(001) monoclinic Sr2FeTaO6 surface in #14, 2 O termination above FeTa, from the bulk band edges
functional: HSE06
surface electron affinity χ: 3.37 eV

La2Mg2Ru in C2/c
functional: r2SCAN
theoretical electronic band gap: 0.00 eV

rhombohedral LuBiSe3 in #160
functional: r2SCAN+rVV10
conduction-band density-of-states effective mass: 0.36 m_0
effective density of states in the conduction band at 300 K: 5.5e+18 per cm³
energy distance from the lowest conduction band to the next: 0.79 eV
effective mass of holes: 0.71 m_0
hole DOS mass mdh: 1.2 m_0
effective density of states in the valence band at 300 K: 3.2e+19 per cm³

KLuBeS3 in Cmcm
functional: r2SCAN shifted to the HSE06 gap
long-wavelength refractive index: 2.12
ε_inf: 4.50
real refractive index (589 nm): 2.20
birefringence in the long-wavelength limit: 0.107
birefringence (λ = 589 nm): 0.129
Abbe number: 21

orthorhombic Pd5AuBi4 in #71
functional: r2SCAN
a: 3.899 angstrom
cell length b: 8.723 angstrom
lattice constant c: 12.55 angstrom
ρ_calc: 12.18 g/cm3
mean NN distance: 2.805 angstrom
min. Bi–1NN distance: 2.796 angstrom

orthorhombic SrNbO3(101)/tetragonal InBi(001) stack, fit 2
functional: r2SCAN+rVV10
ideal work of separation (W_sep): 1.05 J m⁻²
shortest nearest-neighbour distance across the interface: 3.14 angstrom
ΔΦ (film relative to the substrate): -1.90 eV

trigonal Mg3RhCu2 in #164
functional: HSE06
theoretical electronic band gap: 0.00 eV

(001) tetragonal ThRu2Si2 surface in #139
functional: r2SCAN
work function φ: 2.36 eV

orthorhombic ZrRh5 in #65
functional: r2SCAN
formation energy per atom: -0.46 eV/atom

orthorhombic NH4Br in #44
functional: HSE06+BSE
binding energy of the first direct exciton: 0.831 eV

tetragonal InAsO4 in #88
functional: PET-OMAD-S (machine-learned potential)
volume: 11.0 Å^3/atom

CsLiUCl5 in C2/c
functional: r2SCAN+U
site-resolved magnetic moment (U): 2.72 Bohr magnetons

trigonal Hf3NbC2Si2 in #156
functional: PBEsol
formation energy per atom: -0.80 eV/atom

rhombohedral PtS2 in #166, substitutional P impurity at the S site, in the growth environment that most promotes this defect
functional: r2SCAN+rVV10 with HSE06 band edges
E_form at the VBM (q = +1): 1.24 eV
E_form at the VBM (q = 0): 1.63 eV
E_form at the VBM (q = -1): 2.66 eV

BaZn(BO3)F in P-6, F vacancy
functional: DD-RSH-CAM
(+1/-1) charge transition level above the VBM: 5.83 eV
(+1/-1) charge transition level below the CBM: 1.92 eV

monoclinic YMoB3 in #11
functional: r2SCAN
density of electronic states at εF: 0.20 per eV per atom